{"compound": "zinc-blende GaBi", "method": "PBEsol+D3(BJ)", "conventional cell volume (8 atoms) [Å³]": 244.2, "volume per atom [Å³]": 30.52}
{"compound": "O8 Sc1 Y3", "space_group": "C2/m", "method": "r²SCAN+rVV10", "volume of the unit cell [Å³]": 594.7, "number of formula units Z": 4}
{"compound": "C2 Hf1 N2 Ta4", "space_group": "C2/m", "method": "r2SCAN", "unit-cell volume [Å³]": 217.9, "number of formula units Z": 2}
{"compound": "Ag1 Pt2", "space_group": "P-3m1", "method": "optB86b-vdW", "conventional cell volume [Å³]": 47.34, "number of formula units Z": 1, "volume per atom [Å³]": 15.78}
{"compound": "NbIrSe4", "space_group": "Cm", "method": "r²SCAN+rVV10", "unit cell volume (12 atoms) [Å³]": 262.8}
{"compound": "Ir3 Nb1", "space_group": "P6₃/mmc", "method": "PBEsol", "cell volume (Z = 2) [Å³]": 117.0}
{"compound": "La1 P2 Sc1", "space_group": "P4/mmm", "method": "PBEsol", "conventional cell volume (4 atoms) [Å³]": 91.00}
{"compound": "brown phase BaNd₂CuO₅", "method": "r²SCAN+rVV10", "volume of the conventional unit cell (Z = 2) [Å³]": 260.1}
{"compound": "Cu2 S3 Si1", "space_group": "Imm2", "method": "MS0", "volume of the unit cell [Å³]": 208.9, "number of formula units Z": 2}
{"compound": "Ac6 Ge1 Te5", "space_group": "P-3m1", "method": "rev-vdW-DF2", "cell volume [Å³]": 439.1, "number of atoms in the cell": 12, "volume per atom [Å³]": 36.59}
{"compound": "Cd4 S1 Se3", "space_group": "P3m1", "method": "PBEsol", "unit cell volume (8 atoms) [Å³]": 218.9}
{"compound": "Br2 V1", "space_group": "P-3m1", "method": "r²SCAN+U+rVV10", "cell volume V (3 atoms) [Å³]": 76.74}
{"compound": "MgIn2", "space_group": "P-62m", "method": "r2SCAN", "unit cell volume (6 atoms) [Å³]": 146.2, "volume per atom [Å³]": 24.37}
{"compound": "KSc2ThTe2", "space_group": "P4/mmm", "method": "r2SCAN", "cell volume V [Å³]": 171.3, "number of formula units Z": 1}
{"compound": "Au1 Cd1 N1 Ni2", "space_group": "P4/mmm", "method": "HSE06", "unit cell volume [Å³]": 65.21, "number of formula units Z": 1}
{"compound": "wurtzite InN", "method": "GFN1-xTB (tight binding)", "volume of the unit cell [Å³]": 69.66, "number of atoms in the cell": 4}
{"compound": "Te2 Zr1", "space_group": "P-3m1", "method": "PBE+D3(BJ)", "unit cell volume (Z = 1) [Å³]": 84.20, "volume per atom [Å³]": 28.07}
{"compound": "I1 O12 P3 Pb5", "space_group": "P6₃/m", "method": "r2SCAN", "cell volume V [Å³]": 676.2, "number of formula units Z": 2}
{"compound": "ferruccite (NaBF₄)", "space_group": "Cmcm", "method": "PBE+D3(BJ)", "remark": "doubtful: the cell isn't fully relaxed", "conventional cell volume (24 atoms) [Å³]": 293.8}
{"compound": "Br6 Pb1 Rb1 V1", "space_group": "C2", "method": "r²SCAN+U+rVV10", "volume of the unit cell [Å³]": 649.8, "number of formula units Z": 2, "volume per atom [Å³]": 36.10}
{"compound": "Ba1 Ca2 N1 P1", "space_group": "P4/mmm", "method": "TPSS", "unit cell volume (Z = 1) [Å³]": 124.0, "volume per atom [Å³]": 24.80}
{"compound": "C1 F5 Sm3", "space_group": "R3m", "method": "r2SCAN", "unit-cell volume (hexagonal axes) [Å³]": 383.7, "number of formula units Z": 3, "volume per atom [Å³]": 14.21}
{"compound": "delafossite CuScO2", "space_group": "R-3m", "method": "rigid-ion Morse (force field)", "volume of the conventional unit cell (hexagonal axes, 12 atoms) [Å³]": 152.7, "volume per atom [Å³]": 12.72}
{"compound": "Al1 Ga1 Se3", "space_group": "Cc", "method": "r²SCAN+rVV10", "cell volume V (Z = 4) [Å³]": 495.2}
{"compound": "NbRu5Al4", "space_group": "P4/mmm", "method": "PET-OMat-S (machine-learned potential)", "volume of the unit cell (10 atoms) [Å³]": 141.4, "volume per atom [Å³]": 14.14}
{"compound": "Au2 Rb6 Se1", "space_group": "R-3m", "method": "r²SCAN+rVV10", "volume of the unit cell (hexagonal axes) [Å³]": 1225, "number of formula units Z": 3}
{"compound": "Ge1 Si3", "space_group": "P-4m2", "method": "GFN1-xTB (tight binding)", "volume of the conventional unit cell [Å³]": 90.22, "number of formula units Z": 1}
{"compound": "Cl2 Hg1 Pb2 S2", "space_group": "C2/m", "method": "PBEsol", "volume of the conventional unit cell [Å³]": 399.2, "number of formula units Z": 2}
{"compound": "C₂H₅Cl", "space_group": "P2₁/c", "method": "LDA", "volume of the unit cell [Å³]": 274.3, "number of formula units Z": 4}
{"compound": "Ge1 O4 Si1", "space_group": "P2/c", "method": "PBEsol", "unit-cell volume [Å³]": 101.4, "number of formula units Z": 2, "volume per atom [Å³]": 8.446}
{"compound": "Hf1 Zn3", "space_group": "Pm-3m", "method": "SCAN", "volume of the conventional unit cell [Å³]": 62.40, "number of formula units Z": 1}
{"compound": "As1 In4 P3", "space_group": "Cm", "method": "PBE", "cell volume V [Å³]": 432.4, "number of formula units Z": 2, "volume per atom [Å³]": 27.03}